First-principles data

At the r2SCAN level, tetragonal ordered CaIn0.2Ga0.8 (P4/mmm, No. 123) (remark: metallic, and in good metals electrons carry most of the heat) shows a B/G ratio of 1.48, a compressional wave velocity of 4.45 km/s, a shear sound velocity of 2.66 km/s, an average elastic wave velocity vm of 2.94 km/s, a Debye temp. of 299 K and a minimum lattice contribution to the thermal conductivity of 0.63 W/(m·K).
According to r2SCAN, hexagonal ThCd3 (P63/mmc, No. 194) (remark: metallic, and in good metals electrons carry most of the heat) has a B/G ratio of 3.61, a compressional wave velocity of 3.25 km/s, a shear sound velocity of 1.46 km/s, an average elastic wave velocity vm of 1.65 km/s, a Debye temp. of 168 K and a minimum lattice contribution to the thermal conductivity of 0.40 W/(m·K).
At the r2SCAN level, monoclinic BaV2O6 (P21/c, No. 14) shows a B/G ratio of 1.84, a compressional wave velocity of 5.15 km/s, a shear sound velocity of 2.89 km/s, an average elastic wave velocity vm of 3.22 km/s, a Debye temp. of 404 K and a minimum lattice contribution to the thermal conductivity of 1.1 W/(m·K).
According to r2SCAN+U, triclinic BaFeSn2F8 (P-1, No. 2) has a B/G ratio of 2.45, a compressional wave velocity of 3.75 km/s, a shear sound velocity of 1.93 km/s, an average elastic wave velocity vm of 2.16 km/s, a Debye temp. of 253 K and a minimum lattice contribution to the thermal conductivity of 0.66 W/(m·K).